{"formula": "NbHfN2", "sg": "Pbcm", "xc": "DFT-r2SCAN", "energy above hull (E_hull) [meV atom⁻¹]": 57, "energy of cohesion [eV atom⁻¹]": 7.16, "density of states at the Fermi level [per eV per atom]": 0.29, "bare Sommerfeld coefficient [mJ/(mol K²)]": 2.68, "density ρ [g/cm3]": 11.17, "ΔE_f with SOC [eV atom⁻¹]": -1.569}
{"formula": "Y3Pd8Zn", "sg": "R3m", "xc": "DFT-r2SCAN", "energy above hull (E_hull) [meV atom⁻¹]": 146, "energy of cohesion [eV atom⁻¹]": 4.61, "density of states at the Fermi level [per eV per atom]": 0.40, "bare Sommerfeld coefficient [mJ/(mol K²)]": 11.3, "density ρ [g/cm3]": 9.03}
{"formula": "Au7Ag2", "sg": "P-62m", "xc": "DFT-r2SCAN", "energy above hull (E_hull) [meV atom⁻¹]": 42, "energy of cohesion [eV atom⁻¹]": 3.31, "density of states at the Fermi level [per eV per atom]": 0.25, "bare Sommerfeld coefficient [mJ/(mol K²)]": 5.40, "density ρ [g/cm3]": 16.7, "ΔE_f with SOC [eV atom⁻¹]": -0.008}
{"formula": "Bi2Tl6Cs", "sg": "P4/mmm", "xc": "r2SCAN+rVV10", "energy above hull (E_hull) [meV atom⁻¹]": 35, "energy of cohesion [eV atom⁻¹]": 2.34, "density of states at the Fermi level [per eV per atom]": 0.53, "bare Sommerfeld coefficient [mJ/(mol K²)]": 11.25, "density ρ [g/cm3]": 9.51, "ΔE_f with SOC [eV atom⁻¹]": -0.138}
{"formula": "Nb7Te12", "sg": "C2/m", "xc": "r2SCAN+rVV10", "energy above hull (E_hull) [meV atom⁻¹]": 15, "energy of cohesion [eV atom⁻¹]": 4.61, "density of states at the Fermi level [per eV per atom]": 0.53, "bare Sommerfeld coefficient [mJ/(mol K²)]": 23.6, "density ρ [g/cm3]": 7.24, "ΔE_f with SOC [eV atom⁻¹]": -0.531}
{"formula": "Cu4BaSbAs2", "sg": "P4/mmm", "xc": "DFT-r2SCAN", "energy above hull (E_hull) [meV atom⁻¹]": 36, "energy of cohesion [eV atom⁻¹]": 3.60, "density of states at the Fermi level [per eV per atom]": 0.34, "bare Sommerfeld coefficient [mJ/(mol K²)]": 6.48, "density ρ [g/cm3]": 6.89, "ΔE_f with SOC [eV atom⁻¹]": -0.357}
{"formula": "Mg2Ag7", "sg": "Cmcm", "xc": "DFT-r2SCAN", "energy above hull (E_hull) [meV atom⁻¹]": 14, "energy of cohesion [eV atom⁻¹]": 2.71, "density of states at the Fermi level [per eV per atom]": 0.25, "bare Sommerfeld coefficient [mJ/(mol K²)]": 5.22, "density ρ [g/cm3]": 8.48}
{"formula": "Fe2AlSi", "sg": "P4/mmm", "xc": "DFT-r2SCAN", "energy above hull (E_hull) [meV atom⁻¹]": 44, "energy of cohesion [eV atom⁻¹]": 4.63, "density of states at the Fermi level [per eV per atom]": 0.63, "bare Sommerfeld coefficient [mJ/(mol K²)]": 5.96, "density ρ [g/cm3]": 6.47}
{"formula": "PaPS", "sg": "I4/mmm", "xc": "DFT-r2SCAN", "energy above hull (E_hull) [meV atom⁻¹]": 15, "energy of cohesion [eV atom⁻¹]": 5.77, "density of states at the Fermi level [per eV per atom]": 0.93, "bare Sommerfeld coefficient [mJ/(mol K²)]": 6.57, "density ρ [g/cm3]": 8.37, "ΔE_f with SOC [eV atom⁻¹]": -1.543}
{"formula": "Cr2AsTe6", "sg": "P-31m", "xc": "r2SCAN+rVV10", "energy above hull (E_hull) [meV atom⁻¹]": 32, "energy of cohesion [eV atom⁻¹]": 3.07, "density of states at the Fermi level [per eV per atom]": 0.38, "bare Sommerfeld coefficient [mJ/(mol K²)]": 8.19, "density ρ [g/cm3]": 6.61, "ΔE_f with SOC [eV atom⁻¹]": -0.234}
{"formula": "Ag2Ca2Sr", "sg": "P4/mbm", "xc": "DFT-r2SCAN", "energy above hull (E_hull) [meV atom⁻¹]": 36, "energy of cohesion [eV atom⁻¹]": 2.56, "density of states at the Fermi level [per eV per atom]": 0.89, "bare Sommerfeld coefficient [mJ/(mol K²)]": 10.55, "density ρ [g/cm3]": 4.16}
{"formula": "Ba2PbOsO6", "sg": "P-1", "xc": "DFT-r2SCAN", "energy above hull (E_hull) [meV atom⁻¹]": 49, "energy of cohesion [eV atom⁻¹]": 5.21, "density of states at the Fermi level [per eV per atom]": 0.37, "bare Sommerfeld coefficient [mJ/(mol K²)]": 8.7, "density ρ [g/cm3]": 8.02, "ΔE_f with SOC [eV atom⁻¹]": -1.983}
{"formula": "Ag6SnSb", "sg": "Pmm2", "xc": "DFT-r2SCAN", "energy above hull (E_hull) [meV atom⁻¹]": 36, "energy of cohesion [eV atom⁻¹]": 2.85, "density of states at the Fermi level [per eV per atom]": 0.22, "bare Sommerfeld coefficient [mJ/(mol K²)]": 4.08, "density ρ [g/cm3]": 9.63, "ΔE_f with SOC [eV atom⁻¹]": 0.033}
{"formula": "Mo3Sc2Ge4", "sg": "Pnma", "xc": "DFT-r2SCAN", "energy above hull (E_hull) [meV atom⁻¹]": 0.0, "energy of cohesion [eV atom⁻¹]": 5.07, "density of states at the Fermi level [per eV per atom]": 0.34, "bare Sommerfeld coefficient [mJ/(mol K²)]": 7.11, "density ρ [g/cm3]": 7.49}
{"formula": "TiYS3", "sg": "Pnma", "xc": "DFT-r2SCAN", "energy above hull (E_hull) [meV atom⁻¹]": 43, "energy of cohesion [eV atom⁻¹]": 5.52, "density of states at the Fermi level [per eV per atom]": 0.15, "bare Sommerfeld coefficient [mJ/(mol K²)]": 1.70, "density ρ [g/cm3]": 3.90}
{"formula": "ZnFe14Cr", "sg": "Cmmm", "xc": "DFT-r2SCAN", "energy above hull (E_hull) [meV atom⁻¹]": 35, "energy of cohesion [eV atom⁻¹]": 4.37, "density of states at the Fermi level [per eV per atom]": 0.53, "bare Sommerfeld coefficient [mJ/(mol K²)]": 20.0, "density ρ [g/cm3]": 7.85}